First-principles data

HSEsol predicts that CdSiN2 in I-42d has a unit-cell volume of 183.8 Å³, a number of atoms in the cell of 16 and a volume per atom of 11.49 Å³.
DFT-r2SCAN predicts that monoclinic ordered Ga$_{0.5}$Sc$_{0.5}$N in C2/m has a unit-cell volume of 251.6 Å³ and a number of atoms in the cell of 24.
DFT-r2SCAN predicts that cubic CrNi$_{4}$Pd in F$\bar{4}$3m (remark: not the ground state) has a unit-cell volume of 289.9 Å³ and a number of atoms in the cell of 24.
DFT-r2SCAN predicts that tetragonal Ba$_{2}$CdO$_{4}$Pt in P4/mmm has a unit-cell volume (8 atoms) of 133.9 Å³.
DFT-PBEsol predicts that hexagonal NSiTi$_{2}$ in P6$_{3}$/mmc has a unit-cell volume (Z = 2) of 96.12 Å³.
DFT-r2SCAN gives orthorhombic AlGe$_{23}$N$_{24}$V$_{72}$ in Fmm2 a unit-cell volume (480 atoms) of 5659 Å³.
PET-OMAD-S (machine-learned potential) gives cubic AgCuGaIr in F$\bar{4}$3m a unit-cell volume (16 atoms) of 221.4 Å³ and a volume per atom of 13.84 Å³.
DFT-r2SCAN gives Sc4Mg3Ag2 in C2/m a unit-cell volume of 392.6 Å³ and a number of atoms in the cell of 18.
CHGNet 0.3.0 (machine-learned potential) gives orthorhombic NbPd$_{2}$ in Immm a unit-cell volume (6 atoms) of 96.03 Å³.
DFT-r2SCAN predicts that orthorhombic KNOSi in Cmce has a unit-cell volume of 478.1 Å³ and a number of atoms in the cell of 32.
DFT-r2SCAN predicts that Hf3Si2 in P4/mbm has a unit-cell volume of 179.3 Å³, a number of formula units Z of 2 and a volume per atom of 17.93 Å³.
DFT-r2SCAN gives monoclinic BaC$_{2}$O$_{6}$Sr in P2$_{1}$/m a unit-cell volume of 281.0 Å³, a number of formula units Z of 2 and a volume per atom of 14.05 Å³.
DFT-r2SCAN predicts that cubic AuRa$_{2}$Sb in Fm$\bar{3}$m has a unit-cell volume (16 atoms) of 610.2 Å³.
DFT-PBEsol gives tetragonal SnTi$_{2}$Zn in I4/mmm a unit-cell volume of 132.7 Å³ and a number of atoms in the cell of 8.
TM gives cubic InMgRhTi in F$\bar{4}$3m a unit-cell volume (16 atoms) of 263.5 Å³.
DFT-HSE06 predicts that rhombohedral HKSe in R3m has a unit-cell volume (hexagonal axes, 9 atoms) of 238.2 Å³.